PBEsol+DMFT run on Ti4PtAg (P4/mmm) finished: γ = 9.726 mJ/(mol K²)
PBEsol+DMFT run on CoZn (Pmmn), on the lattice of PdZn finished: γ = 57.34 mJ/(mol K²)